compound	symmetry	theory	calculated energy band gap [eV]
monoclinic LuSbI6	C2, No. 5	HSE06+D3	3.18